Computed values

Q: What does PET-OMat-S (machine-learned potential) give for Mg4CuAl (space group I422)?
A: The unit cell volume (12 atoms) is 235.3 Å³.

Task: estimate the PBE0 result for rock-salt AgF (space group Fm-3m).
Answer: cell volume (8 atoms) 124.4 Å³

Task: estimate the r2SCAN+D3(BJ)-ATM result for Al2RuSc3 (space group P4/mmm, #123).
Answer: conventional cell volume (Z = 1) 108.5 Å³

Q: What does HSE06 give for SnCu (space group P6/mmm, #191)?
A: The cell volume is 117.0 Å³ and the number of atoms in the cell is 6.

Q: What does r2SCAN give for GaPt3Ba2 (space group Pmm2, #25)?
A: The unit cell volume (Z = 1) is 157.1 Å³.

Task: estimate the r2SCAN result for Ta2Ca4O9 (space group P-3c1, #165).
Answer: volume of the unit cell 403.5 Å³ and number of atoms in the cell 30

Q: What does r2SCAN give for tiemannite (HgSe)?
A: The unit cell volume (8 atoms) is 236.4 Å³.

Task: estimate the MACE-MPA-0 (machine-learned potential) result for ilmenite-type TiNiO3.
Answer: cell volume (hexagonal axes, 30 atoms) 313.3 Å³